Ga2Se5 [#12] was studied in r2SCAN+rVV10, where its elastic constant (C44) equals 25.4 GPa, its elastic constant (C55) equals 11.8 GPa, its elastic constant (C66) equals 9.4 GPa, its elastic constant (C15) equals 1.2 GPa, its elastic constant (C25) equals -3.2 GPa and its elastic constant (C35) equals 5.2 GPa.